Calculated properties

Ca<sub>2</sub>SnGe<sub>2</sub> (P4/mbm) / r2SCAN / spectral extent of optical hyperbolicity 0.00 eV / average interband ε₂ between 800 and 2500 nm 27
BaCaAu<sub>3</sub> (Cmcm) / r2SCAN / spectral extent of optical hyperbolicity 0.00 eV / average interband ε₂ between 800 and 2500 nm 23
RhPt<sub>2</sub>Bi<sub>4</sub> (C2/m) / r2SCAN / spectral extent of optical hyperbolicity 0.00 eV / average interband ε₂ between 800 and 2500 nm 52
CaLaCu<sub>2</sub> (P2<sub>1</sub>/m) / r2SCAN / spectral extent of optical hyperbolicity 0.00 eV / average interband ε₂ between 800 and 2500 nm 38
Y<sub>2</sub>Rh<sub>5</sub>AgB<sub>2</sub> (P4/mbm) / r2SCAN / spectral extent of optical hyperbolicity 0.00 eV / average interband ε₂ between 800 and 2500 nm 28
BaPt<sub>2</sub>GaSi (P4/nmm) / r2SCAN / spectral extent of optical hyperbolicity 0.00 eV / average interband ε₂ between 800 and 2500 nm 39
Mg6NiBi2 (P-62m) / r2SCAN / spectral extent of optical hyperbolicity 0.70 eV / average interband ε₂ between 800 and 2500 nm 13
Ca2RhCu (Amm2) / r2SCAN / spectral extent of optical hyperbolicity 0.00 eV / average interband ε₂ between 800 and 2500 nm 31
SrAu<sub>6</sub>Ge<sub>3</sub> (R3) / r2SCAN / spectral extent of optical hyperbolicity 0.00 eV / average interband ε₂ between 800 and 2500 nm 41
CaCuAu<sub>4</sub>Zn<sub>2</sub> (R-3m) / r2SCAN / spectral extent of optical hyperbolicity 0.00 eV / average interband ε₂ between 800 and 2500 nm 42
Cu<sub>3</sub>SiSeS<sub>3</sub> (Cm) / r2SCAN / spectral extent of optical hyperbolicity 0.00 eV / average interband ε₂ between 800 and 2500 nm 4.9
La8Cu2Zn (C2/m) / r2SCAN / spectral extent of optical hyperbolicity 0.00 eV / average interband ε₂ between 800 and 2500 nm 54
In6GaSn2 (C2/m) / r2SCAN / spectral extent of optical hyperbolicity 0.00 eV / average interband ε₂ between 800 and 2500 nm 90
marcasite-type cobalt diarsenide / r2SCAN / spectral extent of optical hyperbolicity 0.37 eV / average interband ε₂ between 800 and 2500 nm 5.6
Sr3Au2 (R-3) / r2SCAN / spectral extent of optical hyperbolicity 0.00 eV / average interband ε₂ between 800 and 2500 nm 32
SrCoGe<sub>2</sub> (R-3m) / r2SCAN / spectral extent of optical hyperbolicity 0.00 eV / average interband ε₂ between 800 and 2500 nm 24